Calculated properties

At the r²SCAN level, CuLi2O12P4 (space group P-1) shows a saturation magnetisation μ_0M_s of 0.052 T. According to r²SCAN, Ba4Ir2O9 (space group P-3m1) has a saturation magnetisation μ_0M_s of 0.20 T and a spin polarization at the Fermi level of -100 %.